First-principles data

[HSE06] BaInGeF (space group P4/nmm): volume of the conventional unit cell = 195.1 Å³, number of atoms in the cell = 8
[HISS] Au2Ga2S3Se (space group C2): volume of the conventional unit cell (16 atoms) = 347.9 Å³, volume per atom = 21.75 Å³
[r2SCAN+rVV10] TlZn3PS3 (space group R3m): volume of the conventional unit cell (hexagonal axes) = 512.2 Å³, number of atoms in the cell = 24
[MACE-MPA-0 (machine-learned potential)] Pt2SnGeSe2 (space group P2_1): volume of the conventional unit cell = 241.4 Å³, number of formula units Z = 2, volume per atom = 20.12 Å³
[HSE06+D3] KCu3As2 (space group R-3m): volume of the conventional unit cell (hexagonal axes) = 332.8 Å³, number of atoms in the cell = 18
[rev-vdW-DF2] CdCuO2 (space group P4/mmm): volume of the conventional unit cell (Z = 1) = 46.76 Å³
[PBE+D3(BJ)] magnesia (MgO) (space group Fm-3m): volume of the conventional unit cell (8 atoms) = 74.52 Å³, volume per atom = 9.314 Å³
[r2SCAN] Li2HfV6N9 (space group P6322): volume of the conventional unit cell (Z = 4) = 630.0 Å³, volume per atom = 8.750 Å³
[HSE06] La3In2Ga3O12 (space group Ia-3d): volume of the conventional unit cell (Z = 8) = 2173 Å³
[r2SCAN] CoGeS3 (space group C222_1): volume of the conventional unit cell (Z = 4) = 421.4 Å³
[PBEsol] MnTe (space group Cmcm): volume of the conventional unit cell = 170.0 Å³, number of atoms in the cell = 8, volume per atom = 21.24 Å³
[MACE-MPA-0+D3(BJ) (machine-learned potential)] β-tin(IV) nitride: volume of the conventional unit cell (Z = 2) = 235.0 Å³
[PBEsol] PbZrTi2O7 (space group P21/m): volume of the conventional unit cell = 282.8 Å³, number of formula units Z = 2
[PBE+D3(BJ)] GeSSe (space group P3m1): volume of the conventional unit cell = 62.05 Å³, number of atoms in the cell = 3
[r2SCAN] SrAu2Sn2 (space group I4/mmm): volume of the conventional unit cell = 255.8 Å³, number of formula units Z = 2, volume per atom = 25.58 Å³
[r2SCAN] ReFeB (space group Pnma): volume of the conventional unit cell = 123.8 Å³, number of atoms in the cell = 12, volume per atom = 10.32 Å³
[PBEsol] delafossite LaCuO2: volume of the conventional unit cell (hexagonal axes, Z = 3) = 212.3 Å³
[rev-vdW-DF2] Li2Ga2SeSTe2 (space group P1): volume of the conventional unit cell (8 atoms) = 207.0 Å³
[HSE06] SrZrCu2Zn2 (space group P-3m1): volume of the conventional unit cell (Z = 1) = 122.6 Å³
[r2SCAN0] Cs4GaBr5 (space group I4): volume of the conventional unit cell = 907.1 Å³, number of atoms in the cell = 20
[PBEsol] Sb2S3 (space group P21/m): volume of the conventional unit cell = 263.7 Å³, number of formula units Z = 2
[r2SCAN] TaRh3Ge3 (space group Ia-3d): volume of the conventional unit cell (Z = 16) = 1781 Å³, volume per atom = 15.90 Å³
[LDA] CsCl-type MnPd (remark: not the ground state): volume of the conventional unit cell = 27.80 Å³, number of atoms in the cell = 2
[r2SCAN] YbPdO3 (space group Cmcm): volume of the conventional unit cell (Z = 4) = 225.8 Å³
[PBEsol] PtPd2In (space group P4/mmm): volume of the conventional unit cell = 62.93 Å³, number of atoms in the cell = 4
[PBEsol] Zr2Pt2GeSi (space group R3m): volume of the conventional unit cell (hexagonal axes, 18 atoms) = 340.8 Å³
[CHGNet 0.3.0 (machine-learned potential)] ZrSi5N8 (space group Pm): volume of the conventional unit cell (Z = 1) = 165.3 Å³
[SG4] V2MoRh (space group Fm-3m): volume of the conventional unit cell (16 atoms) = 218.1 Å³
[SevenNet-0 (machine-learned potential)] rhombohedral perovskite potassium niobium oxide: volume of the conventional unit cell (hexagonal axes, Z = 3) = 204.9 Å³
[PBE] Al4P2AsSb (space group Pmm2): volume of the conventional unit cell (8 atoms) = 189.5 Å³
[HSE06] BeHgS2 (space group Pmn2_1): volume of the conventional unit cell = 153.5 Å³, number of atoms in the cell = 8
[MACE-MPA-0 (machine-learned potential)] IrAsO4 (space group I4_1md): volume of the conventional unit cell (24 atoms) = 261.1 Å³